{"formula": "PbMgSnS3", "sg": "Imm2", "xc": "AM05", "unit cell volume (Z = 2) [Å³]": 277.3}
{"formula": "CaZn5O6", "sg": "P31m", "xc": "MACE-MPA-0 (machine-learned potential)", "unit cell volume (Z = 1) [Å³]": 158.2}
{"formula": "Cs4Pd", "sg": "Im-3m, No. 229", "xc": "r²SCAN+rVV10", "unit cell volume (10 atoms) [Å³]": 641.5}
{"formula": "Y2Cu2O5", "sg": "Pbam", "xc": "r²SCAN+U", "unit cell volume [Å³]": 201.2, "number of atoms in the cell": 18}
{"formula": "La11Au12AlBi16", "sg": "P1, No. 1", "xc": "HSEsol", "unit cell volume [Å³]": 1072, "number of atoms in the cell": 40}
{"formula": "YCo3Si2", "sg": "Imma", "xc": "DFT (PBE)", "unit cell volume (24 atoms) [Å³]": 326.2}
{"formula": "MgMnRu2", "sg": "R-3m, No. 166", "xc": "SevenNet-0 (machine-learned potential)", "unit cell volume (hexagonal axes, Z = 3) [Å³]": 168.2, "volume per atom [Å³]": 14.02}
{"formula": "InAlSb2", "sg": "F-43m, No. 216", "xc": "PET-MAD-S 1.6+D3(BJ) (machine-learned potential)", "unit cell volume [Å³]": 2024, "number of formula units Z": 16}
{"formula": "CdAlAsS", "sg": "R3m, No. 160", "xc": "DFT (PBEsol)", "unit cell volume (hexagonal axes, Z = 3) [Å³]": 283.3}
{"formula": "Pb4Bi5Te5", "sg": "Imm2", "xc": "r²SCAN+rVV10", "unit cell volume [Å³]": 962.6, "number of atoms in the cell": 28}
{"formula": "SbSeOF7", "sg": "P-1, No. 2", "xc": "r²SCAN+D4", "unit cell volume [Å³]": 346.8, "number of atoms in the cell": 20}
{"formula": "Sc2GeSiO7", "sg": "Cm, No. 8", "xc": "SevenNet-0+D3(BJ) (machine-learned potential)", "unit cell volume (Z = 2) [Å³]": 266.3}